Simulation summary

We ran PBEsol+SOC on triclinic FeMo<sub>8</sub>W in No. 2 (remark: not the ground state) and found that its total magnetic moment is 2.61 μB per formula unit.
We ran r²SCAN+U+rVV10 on trigonal Br<sub>6</sub>CsMoTl in No. 163 and found that its total magnetic moment per formula unit is 2.00 μB.